Calculations on MoTc6Ni intermetallic [P-6m2] with PBEsol yield a ΔH_f of 0.04 eV/atom. With r2SCAN+rVV10, we obtain for In4As3S [I-42m] a ΔH_f of -0.34 eV/atom. Calculations on MoTi3N4 [Pmmm] with LDA (remark: doubtful: it includes the strain energy of another functional's geometry) yield a ΔH_f of -2.00 eV/atom. Calculations on TiTe [Pnma] with r²SCAN yield a ΔH_f of -0.78 eV/atom. Calculations on Nb3Pt4 intermetallic [I4/mmm] with r²SCAN yield a ΔH_f of -0.66 eV/atom. Calculations on scandium titanium nitride (ScTi2N2) [Immm] with optB86b-vdW (remark: doubtful: it includes the strain energy of another functional's geometry) yield a ΔH_f of -1.71 eV/atom. Calculations on WCrRh6 intermetallic [P-6m2] with r²SCAN yield a ΔH_f of -0.21 eV/atom. With MACE-MPA-0+D3(BJ) (machine-learned potential), we obtain for cubic yttrium oxide [Ia-3] a ΔH_f of -3.79 eV/atom. When Y2O3 (Ia-3) is measured, the formation enthalpy is -1905.3 kJ/mol (298 K). With r²SCAN, we obtain for Sr2ZnHfS5 [Cmc21] a ΔH_f of -1.91 eV/atom. Calculations on silver zirconium iodide (Ag2ZrI8) [C2/m] with r2SCAN+rVV10 yield a ΔH_f of -0.52 eV/atom. Calculations on Al4Mn5CdAs4Se6 [R3m] with r²SCAN yield a ΔH_f of -0.77 eV/atom. With r2SCAN+rVV10, we obtain for Dy2NiSb4 [P-4m2] a ΔH_f of -0.86 eV/atom.